DFT results

At the r²SCAN + spin-orbit coupling level, hexagonal CoLa3Te in P63/m shows a local orbital moment on Co for spin quantisation along the c axis of 0.050 μB.
At the r²SCAN + spin-orbit coupling level, NiRhCu4 in P4/mmm shows a local orbital moment on Rh for spin quantisation along the c axis of 0.050 μB.
At the r²SCAN + spin-orbit coupling level, tetragonal CrMn2V in P4/mmm shows a local orbital moment on V for spin quantisation along the c axis of -0.021 μB and an orbital moment of V for a-axis magnetisation of -0.022 μB.
According to r²SCAN + spin-orbit coupling, tetragonal FeNi2Rh5 in I4/mmm has a local orbital moment on Ni for spin quantisation along the c axis of 0.062 μB and an orbital moment of Ni for a-axis magnetisation of 0.054 μB.
At the r²SCAN + spin-orbit coupling level, rhombohedral Co3FeZr2 in R-3m shows a local orbital moment on Co for spin quantisation along the c axis of 0.084 μB, an orbital moment of Fe for a-axis magnetisation of 0.046 μB and an orbital moment of Co for a-axis magnetisation of 0.081 μB.
According to r²SCAN + spin-orbit coupling, hexagonal FeNb2V3 in P63/mmc has a local orbital moment on Nb for spin quantisation along the c axis of -0.002 μB, a local orbital moment on V for spin quantisation along the c axis of -0.003 μB, an orbital moment of Nb for a-axis magnetisation of 0.003 μB and an orbital moment of V for a-axis magnetisation of -0.005 μB.
At the r²SCAN + spin-orbit coupling level, L21 Co2GaNb shows an orbital moment of Co for a-axis magnetisation of 0.032 μB and an orbital moment of Nb for a-axis magnetisation of -0.005 μB.
According to r²SCAN + spin-orbit coupling, tetragonal CuGa2NiRh4 in P4/mmm has a local orbital moment on Ni for spin quantisation along the c axis of 0.078 μB, a local orbital moment on Cu for spin quantisation along the c axis of -0.003 μB, an orbital moment of Ni for a-axis magnetisation of 0.083 μB and an orbital moment of Cu for a-axis magnetisation of 0.001 μB.